DFT results

Formula, Space group, System, Theory, Net magnetic moment [μB per atom]
cubic CaHfF6, Fm-3m, -, PBE0, 0.00
orthorhombic NaBaBi, Pnma, -, r2SCAN+rVV10, 0.00
AlWO4, C2/m, -, r2SCAN+D4, 0.00
triclinic Bi2AlSe2BrCl4, P-1, -, r2SCAN+rVV10, 0.00
hexagonal Sc6RuPd2, P-62m, -, PBE, 0.00
orthorhombic HfMo4Ge3, Ima2, -, PBE, 0.00
tetragonal CaSnP2, I-42d, -, r2SCAN, 0.00
tetragonal Ni2FeGe, P4/mmm, -, r2SCAN, 0.00
trigonal LiCaLaF6, P3, -, r2SCAN, 0.00
LuBiF6, P-6, -, r2SCAN, 0.00
cubic LiBa2NpO6, Fm-3m, -, r2SCAN, 0.00
CuZn2GaS4, I-4, -, r2SCAN, 0.00
Co2TeO6, P21/c, -, r2SCAN+U+rVV10, 0.00
cubic ZrCoRhSn, F-43m, -, r2SCAN, 0.50
B1 YP, -, -, r2SCAN+rVV10, 0.00
ilmenite-type KSbO3, -, -, r2SCAN, 0.00
tetragonal BaZnSi, P4/nmm, -, r2SCAN, 0.00
RbBO2, R-3m, -, r2SCAN, 0.00
hexagonal NiBi, P63/mmc, on the lattice of NiSb, PBE, 0.00
Ni2Cu5Zn4, C2/m, -, r2SCAN, 0.00
WMoCl4F2, Cm, -, r2SCAN+rVV10, 0.50
monoclinic Cs2NiO2(O2), C2/m, -, r2SCAN+U, 0.00
monoclinic CsGe, C2/c, -, r2SCAN, 0.00
tetragonal KCuH2, I-42d, -, r2SCAN, 0.00